Simulation summary

1. Au3In deposited on SiGe(110): r2SCAN with HSE06 band edges (remark: this method failed its lab check) electron barrier 0.85 eV, hole barrier 0.19 eV
2. BaNiCuAs2 [I-4m2]: DFT-r2SCAN states at the Fermi level 0.57 per eV per atom
3. MgO4W [I41/a]: DFT-PBEsol energy of formation -2.39 eV/atom; vs measured: MgO4W (P2/c): formation enthalpy = -345.2 kcal/mol, or -2.495 eV/atom (298 K)
4. CrGeO4 [C2/m]: r2SCAN+U bulk modulus 240 GPa